r²SCAN with HSE06 band edges predicts that substitutional Zr on the Sc site (Zr(Sc)) in orthorhombic LaScO3 (#62) (remark: further charges may be stable) has a charge-state transition level (1+/0) referenced to the VBM of 5.17 eV and a charge-state transition level (1+/0) under the CBM of 0.67 eV. r²SCAN predicts that rhombohedral ScInO3 (#148) (at 300 kelvin) has a phonon frequency at 50% of cumulative κ_lat (grain size 100 nm) of 92 cm^-1 and a phonon frequency at 90% of cumulative κ_lat (grain size 100 nm) of 262 cm^-1. r²SCAN predicts that orthorhombic La3Zn2Ga9 (#71) has a principal EFG component V_zz at the Zn site of -2.31 ×10²¹ V/m², a Zn quadrupolar asymmetry parameter η_Q of 0.52, a size of the Zn NMR quadrupolar coupling C_Q of 6.80 MHz and a Zn NQR frequency ν_NQR (highest line) of 1.95 MHz. r²SCAN+rVV10 predicts that triclinic C12H13ClN2OS (#2) has a principal EFG component V_zz at the O site of -15.7 ×10²¹ V/m², an O quadrupolar asymmetry parameter η_Q of 0.07, a size of the O NMR quadrupolar coupling C_Q of 9.69 MHz, an O NQR frequency ν_NQR (highest line) of 2.90 MHz, a principal EFG component V_zz at the S site of 19.9 ×10²¹ V/m² and a S quadrupolar asymmetry parameter η_Q of 0.80. r²SCAN+U gives orthorhombic CaMn2O4 (#57) a hull distance of 0.0 meV/atom and a mass density of 4.64 g/cm^3. Experimentally, it has a density of 4.64 g/cm³ (marokite, single crystal). r²SCAN predicts that Y2MnFe2 (Pmmn) has a per-atom electron population of the occupied Y(4d) states of 2.2, a DOS-weighted average of E − E_F over occupied Y 4d states of -1.78 eV, a per-atom electron population of the occupied Mn(3d) states of 5.6, a DOS-weighted average of E − E_F over occupied Mn 3d states of -2.84 eV, a per-atom electron population of the occupied Fe(3d) states of 6.8 and a DOS-weighted average of E − E_F over occupied Fe 3d states of -2.31 eV. r²SCAN gives Y3Au2Ga3 (Cmcm) a per-atom electron population of the occupied Y(4d) states of 2.0, a DOS-weighted average of E − E_F over occupied Y 4d states of -2.28 eV, a per-atom electron population of the occupied Au(5d) states of 9.5, a DOS-weighted average of E − E_F over occupied Au 5d states of -5.20 eV, a per-atom electron population of the occupied Ga(4s) states of 1.2 and a DOS-weighted average of E − E_F over occupied Ga 4s states of -6.51 eV. r²SCAN gives Ag6Al5 (Cm) an absorption cross section per unit volume of a small sphere in water from 400 to 700 nm of 10 μm²/μm³ and an absorption cross section per unit volume of a small sphere in water from 700 to 1350 nm of 2.2 μm²/μm³. GGA-PBEsol predicts that a neutral missing Au atom (v(Au)) (site 3 of 3) in monoclinic Sr2Au3Ag (#8) (24-atom host supercell, chemical potentials taken from the elemental phases) has a formation energy E_f of 1.29 eV. r²SCAN+rVV10 predicts that monoclinic Rb4AgAuBi2 (#12) has a principal EFG component V_zz at the Rb site of -1.73 ×10²¹ V/m², a Rb quadrupolar asymmetry parameter η_Q of 0.31, a size of the Rb NMR quadrupolar coupling C_Q of 5.57 MHz, a Rb NQR frequency ν_NQR (highest line) of 2.83 MHz, a principal EFG component V_zz at the Ag site of -18.5 ×10²¹ V/m² and an Ag quadrupolar asymmetry parameter η_Q of 0.03. r²SCAN+rVV10 shifted to the HSE06 gap gives tetragonal CuInBr4 (#112) a refractive index extrapolated to infinite wavelength of 1.98, an electronic part of the relative permittivity (ε_el) of 3.93, a refractive index n (λ = 589 nm) of 2.08, a birefringence Δn at long wavelengths of 0.033, a 589 nm birefringence of 0.056 and a direct optical absorption onset E_onset at 1 μm⁻¹ of 2.62 eV. DFT-LDA gives tetragonal NaGaGeS4 (#82) a theoretical widest band gap in the vicinity of the Fermi level of 2.635 eV and a theoretical HOMO-LUMO gap of 2.635 eV.